{"compound": "Mg2HgZn3S6", "space_group": "Cm", "method": "evGW0@r2SCAN", "calculated widest gap near the Fermi level [eV]": 3.041, "calculated gap between filled and empty levels [eV]": 3.041}
{"compound": "TiI2O7", "space_group": "Cmc21", "system": "neutral V_I, supercell size: 40 atoms", "method": "HSE06 hybrid DFT", "calculated widest gap near the Fermi level [eV]": 2.826, "calculated gap between filled and empty levels [eV]": 2.826, "net spin moment of the cell [μB]": 1, "largest spin moment on one atom [μB]": 0.347}